Within HSE06, rock-salt CdSe (ε_biax = +2% in the (001) plane, all other strains zero) is found to have an energy difference ΔE with respect to the unstrained lattice of 8.533 meV atom⁻¹ and a half-trace of the in-plane stress tensor (compression negative) of 2.794 GPa.
Within optPBE-vdW, triclinic C12H4I4O2S4 (space group P-1) (ε_biax = +1% in the (100) plane, all other strains zero) is found to have an energy difference ΔE with respect to the unstrained lattice of 0.076 meV atom⁻¹ and a half-trace of the in-plane stress tensor (compression negative) of 0.233 GPa.
monoclinic GeSe2O6 (space group P21/c) (-1% isotropic strain within the (100) plane) was studied in GGA-PBEsol, where its energy difference ΔE with respect to the unstrained lattice equals 0.611 meV atom⁻¹ and its half-trace of the in-plane stress tensor (compression negative) equals -0.702 GPa.
Within r2SCAN+D3(BJ), monoclinic zirconium sulfide (ZrS3) (space group P21/m) (-2.4% isotropic strain within the (001) plane) is found to have an energy difference ΔE with respect to the unstrained lattice of 12.19 meV atom⁻¹ and a half-trace of the in-plane stress tensor (compression negative) of -3.979 GPa.
Within r2SCAN+D3(BJ)-ATM, CrB-type MoB (+1.6% [010] uniaxial strain, lateral dimensions fixed) is found to have an energy difference ΔE with respect to the unstrained lattice of 4.377 meV atom⁻¹ and a uniaxial stress (tension positive) of 8.318 GPa.
YSc2Hf3N6 (space group C2/m) (+2% biaxial strain in the (010) plane) was studied in PET-OMAD-S (machine-learned potential), where its energy difference ΔE with respect to the unstrained lattice equals 13.62 meV atom⁻¹ and its half-trace of the in-plane stress tensor (compression negative) equals 9.253 GPa.
tetragonal ordered In0.5Ga0.5Sb (space group P4/mmm) (+3% [110] uniaxial strain) was studied in r²SCAN (remark: doubtful: the k-mesh, or the interpolation on it, may be too coarse), where its energy difference ΔE with respect to the unstrained lattice equals 7.089 meV atom⁻¹ and its uniaxial stress (tension positive) equals 2.517 GPa.
Within PBEsol+SOC, Th2N2Se (space group P-3m1) (-2% uniaxial strain along [1-100]) is found to have an energy difference ΔE with respect to the unstrained lattice of 3.560 meV atom⁻¹ and a uniaxial stress (tension positive) of -2.843 GPa.
Within GFN1-xTB (tight binding), hexagonal-diamond Ge (space group P63/mmc) (+2.4% isotropic strain within the (0001) plane) is found to have an energy difference ΔE with respect to the unstrained lattice of 11.69 meV atom⁻¹ and a half-trace of the in-plane stress tensor (compression negative) of 2.994 GPa.
Within SevenNet-0+D3(BJ) (machine-learned potential), tetragonal LuSc3S4F4 (space group I4mm) (+1.5% isotropic strain within the (110) plane) is found to have an energy difference ΔE with respect to the unstrained lattice of 3.158 meV atom⁻¹ and a half-trace of the in-plane stress tensor (compression negative) of 2.330 GPa.
orthorhombic titanium vanadium oxide (Ti3VO8) (space group Immm) (+1.5% isotropic strain within the (100) plane) was studied in SevenNet-0 (machine-learned potential), where its energy difference ΔE with respect to the unstrained lattice equals 2.626 meV atom⁻¹ and its half-trace of the in-plane stress tensor (compression negative) equals 2.913 GPa.
monoclinic SnSi2Ge3 (space group Cm) (-1% isotropic strain within the (001) plane) was studied in rVV10, where its energy difference ΔE with respect to the unstrained lattice equals 2.000 meV atom⁻¹ and its half-trace of the in-plane stress tensor (compression negative) equals -1.271 GPa.
Au2Pb (space group Fd-3m) (-1.5% biaxial strain in the (001) plane) was studied in GGA-PBEsol, where its energy difference ΔE with respect to the unstrained lattice equals 3.626 meV atom⁻¹ and its half-trace of the in-plane stress tensor (compression negative) equals -1.462 GPa.
AlMn (space group P4/mmm) (+2.4% biaxial strain in the (001) plane, other dimensions held) was studied in PET-OMat-S (machine-learned potential) (remark: not the ground state; doubtful: it relaxed to a cell whose proportions differ from the given one's by over 8%), where its energy difference ΔE with respect to the unstrained lattice equals 16.08 meV atom⁻¹ and its half-trace of the in-plane stress tensor (compression negative) equals 7.589 GPa.
Within PET-OMat-S (machine-learned potential), monoclinic lutetium selenide (Lu6Se5) (space group C2/m) (+1.6% isotropic strain within the (001) plane) is found to have an energy difference ΔE with respect to the unstrained lattice of 3.634 meV atom⁻¹ and a half-trace of the in-plane stress tensor (compression negative) of 1.518 GPa.
Within rVV10, W2MoS6 (space group Cm) (+2.4% biaxial strain in the (001) plane, other dimensions held) is found to have an energy difference ΔE with respect to the unstrained lattice of 9.348 meV atom⁻¹ and a half-trace of the in-plane stress tensor (compression negative) of 3.135 GPa.
tetragonal sodium silver aluminum sulfide (NaAgAl2S4) (space group I-4) (-2% isotropic strain within the (001) plane) was studied in CHGNet 0.3.0 (machine-learned potential), where its energy difference ΔE with respect to the unstrained lattice equals 1.244 meV atom⁻¹ and its half-trace of the in-plane stress tensor (compression negative) equals -0.477 GPa.
spinel CdIn2O4 (+1% [001] uniaxial strain, lateral dimensions fixed) was studied in r²SCAN, where its energy difference ΔE with respect to the unstrained lattice equals 0.812 meV atom⁻¹ and its uniaxial stress (tension positive) equals 1.866 GPa.
Within SevenNet-0 (machine-learned potential), orthorhombic NbAsS (space group Immm) (+3% [001] uniaxial strain) is found to have an energy difference ΔE with respect to the unstrained lattice of 4.003 meV atom⁻¹ and a uniaxial stress (tension positive) of 2.372 GPa.
Within GGA-PBEsol, tetragonal ordered ZnSn0.5Ge0.5N2 (space group I-4) (+1% [001] uniaxial strain, lateral dimensions fixed) is found to have an energy difference ΔE with respect to the unstrained lattice of 0.882 meV atom⁻¹ and a uniaxial stress (tension positive) of 2.290 GPa.
Within EAM (force field), tetragonal intermetallic AuAl8 (space group I4/mmm) (-1.5% isotropic strain within the (100) plane) is found to have an energy difference ΔE with respect to the unstrained lattice of 2.679 meV atom⁻¹ and a half-trace of the in-plane stress tensor (compression negative) of -1.725 GPa.
tetragonal La2CoNiCu2Si4 (space group P4mm) (+3% isotropic strain within the (110) plane) was studied in rMS-RPBEl, where its energy difference ΔE with respect to the unstrained lattice equals 15.84 meV atom⁻¹ and its half-trace of the in-plane stress tensor (compression negative) equals 5.296 GPa.
Within PET-OMat-S (machine-learned potential), Np2Te5 (space group P42/nmc) (+1% uniaxial strain along [110]) is found to have an energy difference ΔE with respect to the unstrained lattice of 0.405 meV atom⁻¹ and a uniaxial stress (tension positive) of 0.450 GPa.
monoclinic ordered SnSe0.25S0.75 (space group Pm) (-3.6% isotropic strain within the (010) plane) was studied in N12, where its energy difference ΔE with respect to the unstrained lattice equals 11.35 meV atom⁻¹ and its half-trace of the in-plane stress tensor (compression negative) equals -2.096 GPa.
Within rev-vdW-DF2, monoclinic W2TiS5Te (space group Cm) (+0.5% isotropic strain within the (001) plane) is found to have an energy difference ΔE with respect to the unstrained lattice of 0.333 meV atom⁻¹ and a half-trace of the in-plane stress tensor (compression negative) of 0.523 GPa.
Within MACE-MPA-0 (machine-learned potential), rhombohedral molybdenum cobalt silicide (MoCo3Si4) (space group R3) (+3% isotropic strain within the (10-10) plane) is found to have an energy difference ΔE with respect to the unstrained lattice of 23.05 meV atom⁻¹ and a half-trace of the in-plane stress tensor (compression negative) of 9.895 GPa.
alpha-quartz GeO2 (-1.6% [1-100] uniaxial strain) was studied in GGA-PBEsol, where its energy difference ΔE with respect to the unstrained lattice equals 0.505 meV atom⁻¹ and its uniaxial stress (tension positive) equals -0.747 GPa.
In3VO7 (space group R3m) (-1% biaxial strain in the (0001) plane) was studied in r²SCAN, where its energy difference ΔE with respect to the unstrained lattice equals 0.864 meV atom⁻¹ and its half-trace of the in-plane stress tensor (compression negative) equals -0.723 GPa.
Within GGA-PBEsol, stannite-type Cu2ZnGeSe4 (+2% [110] uniaxial strain) is found to have an energy difference ΔE with respect to the unstrained lattice of 1.962 meV atom⁻¹ and a uniaxial stress (tension positive) of 1.473 GPa.
monoclinic MgSbO2F (space group P21/m) (-2% [001] uniaxial strain) was studied in BEEF-vdW, where its energy difference ΔE with respect to the unstrained lattice equals 1.422 meV atom⁻¹ and its uniaxial stress (tension positive) equals -1.538 GPa.
N-Nb2O5 (space group C2/m) (-3.6% isotropic strain within the (001) plane) was studied in r2SCAN+rVV10, where its energy difference ΔE with respect to the unstrained lattice equals 42.52 meV atom⁻¹ and its half-trace of the in-plane stress tensor (compression negative) equals -13.36 GPa.
HfNiGa (space group P-62m) (+3% uniaxial strain along [0001], other dimensions held) was studied in r²SCAN (remark: doubtful: the k-mesh, or the interpolation on it, may be too coarse), where its energy difference ΔE with respect to the unstrained lattice equals 8.819 meV atom⁻¹ and its uniaxial stress (tension positive) equals 5.784 GPa.